Calculated properties

## C12H20Ca2CuN6O22 in P-1
r2SCAN+U+rVV10 results
local magnetic moment on Cu: 0.71 μB

## barium calcium palladium oxide Ba2CaPd3O6 in Fmmm
r2SCAN results
energy above the convex hull: 0.0 meV per atom
cohesive energy per atom: 4.85 eV per atom
calculated density: 6.42 g/cc

## a-GeTeSe (atomic ratio Ge:Te:Se = 23:9:68)
r2SCAN with HSE06's shift results
remark: a learned potential made the glass; this method failed a lab check: Tauc gap, between like materials
computed optical gap E_opt from Tauc extrapolation: 1.578 eV

## Ba3Ag3Zn in Cmcm, (021) surface
r2SCAN results
surface energy: 0.4 J/m2